According to G0W0+BSE, BrCIN2Sr2 (Cm) has a binding energy E_b of the lowest-energy direct exciton of 1.381 eV, a lowest dipole-allowed exciton energy of 5.591 eV and an index of refraction at 589 nm (excitons included) of 1.870. At the HSE06+BSE level, hafnium silicate (HfSiO4) (I4_1/amd) (+3% equibiaxial strain in (001), other strain components zero) shows a binding energy E_b of the lowest-energy direct exciton of 1.073 eV, a lowest dipole-allowed exciton energy of 6.064 eV and an index of refraction at 589 nm (excitons included) of 2.023. According to HSE06+BSE, SSeSi (Ima2) has a binding energy E_b of the lowest-energy direct exciton of 1.074 eV and an index of refraction at 589 nm (excitons included) of 2.241. At the HSE06+BSE level, AsCa2PS6 (R3) shows a binding energy E_b of the lowest-energy direct exciton of 0.743 eV and an index of refraction at 589 nm (excitons included) of 2.376. According to HSE06+BSE, BaBrLuO6 (P312) (at 6 gigapascals) (remark: doubtful) has a binding energy E_b of the lowest-energy direct exciton of 1.179 eV. At the HSE06+BSE level, Cl3Cs2FH2 (Fmm2) (+2.4% [100] uniaxial strain, lateral dimensions fixed) shows a binding energy E_b of the lowest-energy direct exciton of 1.035 eV, a lowest dipole-allowed exciton energy of 5.008 eV and an index of refraction at 589 nm (excitons included) of 1.676. At the HSE06+BSE level, Hf7O16Pb2 (R-3) shows a binding energy E_b of the lowest-energy direct exciton of 0.414 eV, a lowest dipole-allowed exciton energy of 4.474 eV and an index of refraction at 589 nm (excitons included) of 2.327. According to HSE06+BSE, KHgBiBr3Cl3 (P1) has a binding energy E_b of the lowest-energy direct exciton of 0.887 eV, a lowest dipole-allowed exciton energy of 2.897 eV and an index of refraction at 589 nm (excitons included) of 2.217. At the HSE06+BSE level, Cl3Cs2Tl (Immm) ((001) plane strained biaxially by +0.75%) shows a binding energy E_b of the lowest-energy direct exciton of 1.298 eV, a lowest dipole-allowed exciton energy of 3.812 eV and an index of refraction at 589 nm (excitons included) of 1.924. According to G0W0+BSE, scandium niobate (ScNbO4) (I4_1/a) has a binding energy E_b of the lowest-energy direct exciton of 0.837 eV, a lowest dipole-allowed exciton energy of 4.884 eV and an index of refraction at 589 nm (excitons included) of 2.284. According to HSE06+BSE, O8V2W (Cm) has a binding energy E_b of the lowest-energy direct exciton of 0.635 eV. According to HSE06+BSE, palmierite-type strontium orthovanadate has a binding energy E_b of the lowest-energy direct exciton of 1.926 eV, a lowest dipole-allowed exciton energy of 3.600 eV and an index of refraction at 589 nm (excitons included) of 2.023.